First-principles data

monoclinic Pb$_2$TeO$_5$ (space group C2/c)
functional: r2SCAN
unit cell volume (Z = 4): 474.9 Å³
volume per atom: 14.84 Å³